Pa6NpN12 (R-3) by r²SCAN => energy above the convex hull 0.0 meV atom⁻¹, cohesive energy 7.18 eV atom⁻¹, ρ 10.82 g/cc, formation energy per atom including spin-orbit coupling -1.954 eV atom⁻¹
monoclinic CsYSiS₄ (P2₁, #4) by r2SCAN+rVV10 => energy above the convex hull 0.0 meV atom⁻¹, cohesive energy 4.87 eV atom⁻¹, ρ 3.39 g/cc; vs measured: CsYSiS4 (orthorhombic): density = 3.389 g/cm³ (calculated from X-ray cell)